LiTi2WIn2 in P4/mmm was studied in DFT (r2SCAN), where its density equals 8.05 g/cm³, its cohesive energy equals 4.18 eV/atom and its states at Fermi level equals 0.617 per eV per atom.
Within DFT (PBE), BeB6 in Fm-3m is found to have a density of 2.33 g/cm³, an energy above competing phases of 196 meV/atom, a cohesive energy of 5.70 eV/atom and a states at Fermi level of 0.17 per eV per atom. As measured, BeB6 (phase not stated) has a density of 2.33 g/cm³ (X-ray density).